First-principles data

1. Sr3Bi4 in #63: r2SCAN+rVV10 interband part of Im ε(ω) at a photon energy of 0.5 eV 31, interband part of Im ε(ω) at a photon energy of 0.75 eV 10, interband part of Im ε(ω) at a photon energy of 1 eV 14, interband part of Im ε(ω) at a photon energy of 1.25 eV 18, interband part of Im ε(ω) at a photon energy of 1.5 eV 23, interband part of Im ε(ω) at a photon energy of 2 eV 21